1. Ta6NiAs2 [P-62m, no. 189]: SevenNet-l3i5 (machine-learned potential) conventional cell volume (Z = 1) 150.1 Å³
2. rhombohedral dibismuth tritelluride [R-3m, no. 166]: HSE06+D3(BJ) volume of the conventional unit cell (hexagonal axes, Z = 3) 485.4 Å³, volume per atom 32.36 Å³